First-principles data

We ran r2SCAN+rVV10 on LiBa2UTe5 (space group Cmc21, no. 36) and found that its cohesive energy is 4.16 eV/atom, its density is 6.05 g/cm³ and its formation energy with spin-orbit coupling is -1.434 eV/atom.
We ran DFT-r2SCAN on Ba2SrAu (space group R3m) and found that its cohesive energy is 2.73 eV/atom, its density is 4.51 g/cm³ and its formation energy with spin-orbit coupling is -0.400 eV/atom.